DFT results

Crystal, Space group, System, Method, Theoretical E_gap with SO coupling [eV], Theoretical Eg bowing factor [eV]
(SrxCa1−x)2SiO4 (x = 0.125), "P21/c, no. 14", random alloy, HSE06, 6.53, 0.74